{"compound": "Mg₃VS₄", "space_group": "I4/mmm, no. 139", "system": "temperature: 300, grain: 20", "method": "r²SCAN+rVV10", "four-phonon scattering rate of heat-carrying phonons normalized to their total rate at 300 K (Boltzmann equation, r2SCAN functional) [%]": 12.7, "phonon mean free path at 50% cumulative lattice thermal conductivity at 300 K (BTE, r2SCAN) [nm]": 82.0}